Within r²SCAN+rVV10, bilayer Nb₄Co₂PdSe₁₂ is found to have a normal stiffness of 66.8 GPa/nm, a shear stiffness of 17.5 GPa/nm and a gap between the layers' outermost nuclei of 1.33 Å.
bilayer NaSnPO₃F(OH) was studied in r²SCAN+rVV10 (remark: this method failed a lab check: normal stiffness), where its normal stiffness equals 84.2 GPa/nm.
Within r²SCAN+rVV10, two-layer 1T-TaS₂ is found to have a normal stiffness of 72.8 GPa/nm, a shear stiffness of 23.6 GPa/nm and a gap between the layers' outermost nuclei of 2.94 Å.